Compound; Symmetry; Method; Result
TaNbRh4Al6; I4/mmm; r2SCAN; "volume of the conventional unit cell 343.7 Å³; number of atoms in the cell 24"
ScPt5As; P4/mmm; rMS-RPBEl; "volume of the conventional unit cell (7 atoms) 112.4 Å³; volume per atom 16.05 Å³"